DFT results

Within DFT-PBE, cadmium aluminum iridium sulfide (CdAlIrS4) (#74) is found to have a volume of the conventional unit cell of 547.7 Å³ and a number of formula units Z of 4.